Cs₂SnI₄Br₂ (space group No. 139) / r²SCAN+rVV10 / mass per unit volume: 4.76 g/cm3 / formation energy ΔE_cp relative to the most competing phases: 9 meV atom⁻¹ / energy of cohesion: 2.73 eV per atom
InF3·3H2O (space group Pc) / r²SCAN+rVV10 / mass per unit volume: 2.94 g/cm3 / formation energy ΔE_cp relative to the most competing phases: -12 meV atom⁻¹ / energy of cohesion: 3.77 eV per atom
PtI3Cl (space group P-1) / r²SCAN+rVV10 / mass per unit volume: 6.36 g/cm3 / formation energy ΔE_cp relative to the most competing phases: 37 meV atom⁻¹ / energy of cohesion: 2.63 eV per atom
Mo2B7 (space group P-3m1) / r²SCAN / mass per unit volume: 5.85 g/cm3 / formation energy ΔE_cp relative to the most competing phases: 22 meV atom⁻¹ / energy of cohesion: 6.34 eV per atom / Fermi-level density of states: 0.10 per eV per atom
Nb2N3 (space group Immm) / r²SCAN / mass per unit volume: 6.28 g/cm3 / formation energy ΔE_cp relative to the most competing phases: 28 meV atom⁻¹ / energy of cohesion: 6.56 eV per atom / Fermi-level density of states: 0.26 per eV per atom
Nb2PN (space group P63/mmc) / r²SCAN / mass per unit volume: 7.11 g/cm3 / formation energy ΔE_cp relative to the most competing phases: 234 meV atom⁻¹ / energy of cohesion: 6.25 eV per atom / Fermi-level density of states: 0.52 per eV per atom
NbWC (space group No. 31) / PBEsol / mass per unit volume: 12.38 g/cm3 / ⟨d_NN⟩: 2.122 Å / unit-cell edge length a: 3.033 Å / lattice constant b: 5.347 Å / cell length c: 4.777 Å / ⟨d⟩ from the Nb site to its 3 NNs: 2.166 Å
Sr3(AsO4)2 (space group R-3m) / r²SCAN / mass per unit volume: 4.96 g/cm3 / formation energy ΔE_cp relative to the most competing phases: -162 meV atom⁻¹ / energy of cohesion: 5.12 eV per atom
Mn9O8Cl2 (space group P-4m2) / r²SCAN / mass per unit volume: 4.15 g/cm3 / formation energy ΔE_cp relative to the most competing phases: 21 meV atom⁻¹ / energy of cohesion: 4.70 eV per atom
NaB₂ (space group No. 191) / PBE / mass per unit volume: 2.15 g/cm3 / energy of cohesion: 4.22 eV per atom / Fermi-level density of states: 0.33 per eV per atom
Ce₂FeReN₆ (space group No. 14) / r²SCAN / mass per unit volume: 8.92 g/cm3 / formation energy ΔE_cp relative to the most competing phases: 126 meV atom⁻¹ / energy of cohesion: 5.69 eV per atom / Fermi-level density of states: 0.46 per eV per atom
GaSb₂O₆ (space group No. 136) / r²SCAN / mass per unit volume: 6.46 g/cm3 / formation energy ΔE_cp relative to the most competing phases: 117 meV atom⁻¹ / energy of cohesion: 4.36 eV per atom / Fermi-level density of states: 0.18 per eV per atom
PdPt3S4 (space group Cmmm) / r²SCAN / mass per unit volume: 9.09 g/cm3 / formation energy ΔE_cp relative to the most competing phases: 0 meV atom⁻¹ / energy of cohesion: 4.65 eV per atom
BaLa₂ThSe₆ (space group No. 26) / r²SCAN+rVV10 / mass per unit volume: 6.38 g/cm3 / formation energy ΔE_cp relative to the most competing phases: 37 meV atom⁻¹ / energy of cohesion: 5.59 eV per atom
Fe₃Ru₂F₁₅ (space group No. 2) / r²SCAN+rVV10 / mass per unit volume: 4.60 g/cm3 / formation energy ΔE_cp relative to the most competing phases: 31 meV atom⁻¹ / energy of cohesion: 4.37 eV per atom / Fermi-level density of states: 0.19 per eV per atom
K₂SiTe₃ (space group No. 2) / r²SCAN / mass per unit volume: 3.50 g/cm3 / formation energy ΔE_cp relative to the most competing phases: 8 meV atom⁻¹ / energy of cohesion: 2.99 eV per atom